Calculated properties

According to r2SCAN meta-GGA, Ag3Al [Pmmn, No. 59] has a cell volume (8 atoms) of 133.0 Å³ and a volume per atom of 16.63 Å³.

According to HSE06 hybrid DFT, CdPb3S2Se2 [Pmm2, No. 25] has a cell volume (Z = 1) of 211.5 Å³ and a volume per atom of 26.44 Å³.

According to MACE-MPA-0 (machine-learned potential), Ti2N2O [Fmmm] has a cell volume (20 atoms) of 289.6 Å³ and a volume per atom of 14.48 Å³.

At the r2SCAN meta-GGA level, V7Cr [I4/mmm, No. 139] shows a cell volume (Z = 2) of 208.0 Å³.